At the vdW-DF2 level, fluorite EuF<sub>2</sub> shows a volume of the unit cell of 210.6 Å³, a number of atoms in the cell of 12 and a volume per atom of 17.55 Å³. According to SevenNet-0 (machine-learned potential), AuAg (space group P-6m2) has a conventional cell volume (2 atoms) of 36.13 Å³ and a volume per atom of 18.07 Å³. At the MACE-MPA-0 (machine-learned potential) level, AgAl<sub>2</sub>CuSc<sub>4</sub> (space group P4/mmm) shows a unit cell volume of 155.0 Å³ and a number of formula units Z of 1. According to r2SCAN+rVV10, SrV2O6 (space group C2/m) has a unit cell volume (18 atoms) of 262.3 Å³.